- Zr3Rh4Si4 (space group Immm): r2SCAN CIELAB lightness L* 77, colour parameter a* -1, b* coordinate in CIELAB colour space 1, C* value in CIELAB color space 2
- HfTa2P (space group Cmcm, no. 63): r2SCAN CIELAB lightness L* 76, colour parameter a* 2, b* coordinate in CIELAB colour space 2, C* value in CIELAB color space 3